Simulation summary

| Formula | Space group | Theory | Remark | Result |
|---|---|---|---|---|
| La<sub>2</sub>CuPdO<sub>6</sub> | P2<sub>1</sub>/c | DFT (r2SCAN) | has imaginary modes; may be too low, without LO-TO splitting | highest phonon frequency 557 cm-1 |
| Ti<sub>3</sub>TaN<sub>4</sub> | Pm-3m | DFT (r2SCAN) | - | highest phonon frequency 651 cm-1; mean phonon frequency 362 cm-1; Debye temperature of the mean phonon frequency 695 K; widest phonon gap 218 cm-1; zero point energy 67.4 meV/atom; isochoric specific heat at 298 K 0.398 J/(g K) |